Calculated properties

YOI on HfSSe | r2SCAN+rVV10 with HSE06 band edges | electron barrier from the lower sheet into the upper 2.37 eV
1L-WS2/1L-ZrS2 | r2SCAN+rVV10 with HSE06 band edges | electron barrier from the lower sheet into the upper 1.19 eV
1L-LaOBr/1L-GeH | r2SCAN+rVV10 with HSE06 band edges | electron barrier from the lower sheet into the upper 0.807 eV
1L-WTeSe/1L-GeSe | r2SCAN+rVV10 with HSE06 band edges | electron barrier from the lower sheet into the upper -0.738 eV
1L-GaSe/1L-WSi2N4 | r2SCAN+rVV10 with HSE06 band edges | electron barrier from the lower sheet into the upper -0.371 eV
InOBr on MoSTe | r2SCAN+rVV10 with HSE06 band edges | electron barrier from the lower sheet into the upper -0.938 eV
Sb2Te2Se on SnS | r2SCAN+rVV10 with HSE06 band edges | electron barrier from the lower sheet into the upper -1.38 eV
1L-PtTe2/1L-MoxW1−xSe2 (x = 0.5) | r2SCAN+rVV10 with HSE06 band edges | electron barrier from the lower sheet into the upper -0.224 eV
1L-antimonene/1L-BiClTe | r2SCAN+rVV10 with HSE06 band edges | electron barrier from the lower sheet into the upper 0.999 eV
WSeTe on MoS2 | r2SCAN+rVV10 with HSE06 band edges | electron barrier from the lower sheet into the upper 0.918 eV
1L-HfNCl/1L-CdI2 | r2SCAN+rVV10 with HSE06 band edges | electron barrier from the lower sheet into the upper -0.570 eV
1L-HfSeS/1L-PdSe2 | r2SCAN+rVV10 with HSE06 band edges | electron barrier from the lower sheet into the upper -0.974 eV
InSe on HfNI | r2SCAN+rVV10 with HSE06 band edges | electron barrier from the lower sheet into the upper -0.180 eV
1L-GaS/1L-WS2 | r2SCAN+rVV10 with HSE06 band edges | electron barrier from the lower sheet into the upper 0.289 eV
1L-WTeSe/1L-PtS2 | r2SCAN+rVV10 with HSE06 band edges | electron barrier from the lower sheet into the upper 0.337 eV
Mo0.75W0.25Se2 on PtSe2 | r2SCAN+rVV10 with HSE06 band edges | electron barrier from the lower sheet into the upper 0.327 eV